Calculated properties

crystal, space group, functional, elastic constant (C11) [GPa], elastic constant (C12) [GPa], elastic constant (C44) [GPa]
cubic NbNiGa, F4̄3m, r²SCAN, 290, 112, 95.7